Computed values

Within a thermal average over PBEsol's bands (fitted to HSE06's), Cd2HgS3 (space group #44) is found to have an electrons' conductivity mass on HSE06's bands of 0.147 mₑ.